Within GGA-PBEsol, FeIr2Co (Pmmn, #59) (-1% (001) biaxial strain) is found to have a near-Fermi-level density of states (DOS, window half-width ≈ 0.2 eV) of 1.276 states/eV per atom, a spin polarization near the Fermi level of 25.54 %, a maximum local spin moment of 1.803 μB, a strain energy of 4.775 meV atom⁻¹ and an average in-plane normal stress (+ tensile, − compressive) of -5.997 GPa. BiSb7Te12 (C2/m, #12) was studied in r2SCAN and r2SCAN+rVV10, where its low-frequency dielectric constant equals 138.0. Ru-99 Mossbauer data on HfVRu2 (Fm-3m, #225) was studied in r²SCAN, where its chemical isomer shift of Ru relative to ruthenium metal equals -0.06 mm/s, its electric quadrupole interaction parameter eQV_zz for ruthenium equals -0.15 mm/s, its principal component of the electric field gradient at the ruthenium site equals -1.95 ×10²¹ V/m² and its Ru-site field-gradient asymmetry parameter equals 0.13. Within r²SCAN, Ag2CdSiS2Se2 (C2, #5) (under uniaxial strain of +0.8% in the [010] direction) is found to have a volume of 23.9 A^3/atom. Within GGA-PBEsol, TlInCl3 (R3, #146) (+0.75% (0001) biaxial strain) is found to have a lowest zone-center optical phonon frequency (negative if imaginary) of 31.42 cm⁻¹, an average high-frequency dielectric constant of 4.267 and a zero-frequency electronic refractive index (directional average) of 2.066. Within r²SCAN, La3Ag2Zn2 (Immm, #71) is found to have a ρλ figure of merit along the worst transport axis of 31.7 ×10⁻¹⁶ Ω m². HgBe5I12 (C2, #5) was studied in r²SCAN, where its r2SCAN electronic dielectric constant equals 3.61. Vac_O in Ga(IO3)3 (P6_3, #173) (Wyck. 6c, x/a = 0.05, y/b = 0.22, z/c = 0.89) was studied in DD-RSH-CAM, where its (+2/0) charge transition level above the VBM equals 2.44 eV and its (+2/0) charge transition level below the CBM equals 3.85 eV. LiFe(SeO4)2 (C2/m) was studied in HSE06, where its calculated energy gap equals 3.50 eV. LuCoSi (Pnma) was studied in r²SCAN, where its orbital-resolved DOS at EF for Lu 5d (eV⁻¹ per Lu atom) equals 0.49, its orbital-resolved DOS at EF for Lu 4f (eV⁻¹ per Lu atom) equals 0.005, its orbital-resolved DOS at EF for Co 3d (eV⁻¹ per Co atom) equals 0.73 and its orbital-resolved DOS at EF for Si 3p (eV⁻¹ per Si atom) equals 0.35. Within r2SCAN+rVV10, HfO2(001) [P4_2/nmc] deposited on Cu2ZnSnSe4(001) [I-4] is found to have a work of separation of 0.53 J m⁻², a shortest interfacial contact distance of 2.06 Å and an interfacial dipole shift of -0.67 eV. Within r²SCAN, MgRhPt (Imma) is found to have a C44 of 102 GPa, a C55 of 98.5 GPa and a C66 of 52.9 GPa. Within HSEsol, MnNbAl (P6_3/mmc, #194) is found to have a spin polarization near the Fermi level of 16.35 %, a GH of 75.40 GPa, an E_VRH of 187.2 GPa, an elastic tensor component C11 of 260.4 GPa, an elastic tensor component C12 of 73.42 GPa and an elastic tensor component C13 of 54.38 GPa. Al3BN4 (R3m, #160) was studied in CAM-B3LYP, where its calculated energy gap equals 7.76 eV. La4Pt3Ga16 (P4/mmm, #123) was studied in r²SCAN, where its reflectance at 450 nm equals 60 %, its reflectance at 550 nm equals 61 %, its reflectance at 633 nm equals 62 % and its reflectance at 650 nm equals 62 %. Within r²SCAN, a crystalline Ru3Al/HfO2 stack, with 4.5 interfacial O atoms per nm² (remark: a learned potential made the glass; this method failed its lab check) is found to have a metal gate effective work function of 4.645 eV. Within r²SCAN, Y6RhP2S3 (C2/m, #12) is found to have a C11 of 174 GPa, a C12 of 39.7 GPa, a C13 of 49.6 GPa, a C22 of 157 GPa, a C23 of 70.0 GPa and a C33 of 146 GPa. Within HSE06, ScInGa2N4 (P3m1, #156) is found to have a calculated smallest direct gap of 2.226 eV. Within r²SCAN, Nb2VGe2 (P4/mbm) is found to have an orbital-resolved DOS at EF for Nb 4d (eV⁻¹ per Nb atom) of 0.49, an orbital-resolved DOS at EF for V 3d (eV⁻¹ per V atom) of 0.88, an orbital-resolved DOS at EF for Ge 4s (eV⁻¹ per Ge atom) of 0.006 and an orbital-resolved DOS at EF for Ge 4p (eV⁻¹ per Ge atom) of 0.053. Within a dielectric-dependent hybrid with spin–orbit coupling, the NaNbO3/AgNbO3 interface, strained to SrTiO3 (001) (remark: this method failed a lab check: barrier for electrons) is found to have a conduction-band edge of the second layer above that of the first layer of -0.293 eV. Within r2SCAN+rVV10 with HSE06 band edges, a RuAl(111) [Pm-3m] contact on CuSbS2(001) [Pnma] (remark: this method failed a lab check: a barrier's change between two metals on one substrate) is found to have an n-type Schottky barrier height of 0.49 eV and a p-type Schottky barrier height of 1.15 eV. Within r2SCAN+U, Cs2RbV3F12 (P-1, #2) is found to have a nearest-neighbour V–F distance of 1.87 Å, a nearest-neighbour Rb–F distance of 2.77 Å and a nearest-neighbour Cs–F distance of 2.91 Å. Within r²SCAN, CuTaO3 (C2/m, #12) is found to have an E_hull of 42 meV atom⁻¹, a cohesive energy of 6.35 eV per atom, a crystallographic density Dx of 7.07 g/cm^3 and an E_form (SOC) of -2.272 eV per atom. Pt3Rh2Al (Cmmm, #65) was studied in GGA-PBEsol, where its lowest zone-center optical phonon frequency (negative if imaginary) equals 55.94 cm⁻¹. Within r²SCAN, Mn2Pt5Zn (Pbam, #55) is found to have a DOS at EF with SOC of 0.39 per eV per atom and an E_coh (SOC) of 4.78 eV per atom. Experiment gives Cs2SbBr5 (phase not stated) a formation enthalpy of -264.5 kcal/mol (298 K). Within r2SCAN+rVV10, Cs2SbBr5 (I4mm, #107) is found to have a formation energy of -1.41 eV per atom. Within r2SCAN+SOC, the (11-20) surface of Nb2CuC (P63/mmc) (6.2 Å film) is found to have a calculated energy gap of 0.00 eV. Within r²SCAN, Sr3Au9Sn2 (Immm, #71) is found to have an orbital-resolved DOS at EF for Sr 4d (eV⁻¹ per Sr atom) of 0.30, an orbital-resolved DOS at EF for Au 5d (eV⁻¹ per Au atom) of 0.063, an orbital-resolved DOS at EF for Sn 5s (eV⁻¹ per Sn atom) of 0.067 and an orbital-resolved DOS at EF for Sn 5p (eV⁻¹ per Sn atom) of 0.48. Within r²SCAN, Ti2NbMn (P4/mmm, #123) is found to have a rigidity modulus of 54.8 GPa, an E-modulus of 147 GPa, a ν of 0.34, a crystallographic density Dx of 6.58 g/cm^3, a bulk modulus of 157 GPa and a universal elastic anisotropy (AU) of 1.0. Co2Pt3 (R-3m, #166) was studied in GGA-PBEsol, where its formation energy equals 0.01 eV per atom. Na3AgO2 (Ibam, #72) was studied in r²SCAN, where its low-frequency dielectric constant equals 6.9. PbNb2O6 (R3m, #160) was studied in r²SCAN, where its formation energy equals -2.55 eV per atom.